Computed values

[r²SCAN+rVV10] amorphous Zn0.77In0.13Si0.1Ox (remark: a learned potential made the glass): mass per unit volume = 5.32 g/cc
[r²SCAN+rVV10] amorphous Te-Ga (10 at.% Ga, balance Te) (remark: a learned potential made the glass): density (d) = 5.647 g/cc, Young's modulus E = 20.9 GPa, mean coordination number ⟨r⟩ = 2.56, mean bond distance = 2.799 Å, formation energy per atom = 0.0168 eV/atom